rVV10 run on Bi₂Sb₂S₂TeSe₃ (space group Cm, No. 8) finished: volume of the unit cell = 583.9 Å³, number of formula units Z = 2
DFT-PBE run on ErNiGe (space group Pnma) finished: cell volume V (12 atoms) = 208.2 Å³
Stillinger-Weber (force field) run on Cd₂ZnS₂Se (space group Imm2, No. 44) finished: conventional cell volume = 289.4 Å³, number of atoms in the cell = 12, volume per atom = 24.12 Å³
PBE+D3 run on BaPd(IO₃)₄ (space group P1, No. 1) finished: unit cell volume (18 atoms) = 299.7 Å³, volume per atom = 16.65 Å³
DFT-r2SCAN run on MgHfS₂ (space group P6₃/mmc, No. 194) finished: unit cell volume (Z = 2) = 138.1 Å³
PET-OMAD-S (machine-learned potential) run on CaMgPd₂Al₂ (space group P3̄m1, No. 164) finished: unit cell volume (Z = 1) = 113.9 Å³, volume per atom = 18.99 Å³
AM05 run on AgCoZnGa (space group F4̄3m, No. 216) finished: volume of the conventional unit cell (Z = 4) = 214.7 Å³
r²SCAN+SOC run on Hf₃Ru₆InGa₂ (space group Immm, No. 71) finished: unit-cell volume = 374.7 Å³, number of formula units Z = 2, volume per atom = 15.61 Å³
DFT-PBEsol run on LaYSn₂ (space group Amm2, No. 38) finished: cell volume V = 230.9 Å³, number of formula units Z = 2
DFT-PBEsol run on WV₃O₈ (space group C2/m, No. 12) finished: conventional cell volume = 243.0 Å³, number of formula units Z = 2, volume per atom = 10.13 Å³
DFT-r2SCAN run on Li10Mg3Zn7N10 (space group Pmn21) finished: unit cell volume = 586.8 Å³, number of atoms in the cell = 60
revPBE run on Si2Ge3C3 (space group R3m) finished: volume of the conventional unit cell (hexagonal axes, Z = 3) = 341.4 Å³
DFT-r2SCAN run on Cs₂SrCdAs₂ (space group P4̄m2, No. 115) finished: unit cell volume (6 atoms) = 216.4 Å³
r²SCAN+rVV10 run on Rb₂NaInBr₆ (space group Fm3̄m, No. 225) finished: conventional cell volume (40 atoms) = 1314 Å³
SCAN+rVV10 run on Na₃Ba₃Sb₂Bi (space group P6̄2m, No. 189) finished: unit cell volume (Z = 1) = 317.9 Å³, volume per atom = 35.32 Å³
DFT (LDA) run on Mg₃HgSe₄ (space group R3̄m, No. 166) finished: volume of the unit cell (hexagonal axes) = 501.1 Å³, number of atoms in the cell = 24, volume per atom = 20.88 Å³